Simulation summary

| Formula | Symmetry | Case | Method | Result |
|---|---|---|---|---|
| Cs2Te2 | Pbam | - | r²SCAN+rVV10 | EFG tensor eigenvalue Vzz for Cs 5.36 ×10²¹ V/m²; EFG asymmetry parameter η at the Cs site 0.62; magnitude of CQ(Cs) 0.445 MHz; highest nuclear quadrupole resonance frequency of cesium 0.091 MHz; EFG tensor eigenvalue Vzz for Te 83.9 ×10²¹ V/m²; EFG asymmetry parameter η at the Te site 0.05 |
| AgOF(010) surface | C2/m | 9.6 Å film | PBEsol | surface ionization potential (IP) 5.66 eV |
| GdCrSO6 | P-31c | - | r²SCAN+U | number of electrons in occupied 3p states per S atom 1.3; mean energy of the filled sulfur 3p states measured from the valence band edge -7.95 eV; number of electrons in occupied 2p states per O atom 4.9; mean energy of the filled oxygen 2p states measured from the valence band edge -3.73 eV |
| CsCa(NO2)3 | R3 | - | HSE06 | ε∞ 2.41; refractive index (RI) 1.55; refractive index anisotropy (Δn) 0.013; reflectivity below the band gap 0.047; αe 12.9 Å³ per formula unit |